{"compound": "Ta3NbCo8Ga4", "space_group": "Pm-3m", "system": "spins alternating (001) planes", "method": "r2SCAN meta-GGA", "remark": "doubtful: it includes the strain energy of another functional's geometry", "energy difference ΔE relative to the calculation started from ferromagnetic (FM) order [meV per Co atom]": 223.9}
{"compound": "InCoHf2", "space_group": "P4/mmm", "system": "collinear AFM, moments changing sign from one (100) plane to the next", "method": "HISS", "remark": "doubtful: it includes the strain energy of another functional's geometry", "energy difference ΔE relative to the calculation started from ferromagnetic (FM) order [meV per Co atom]": 47.44}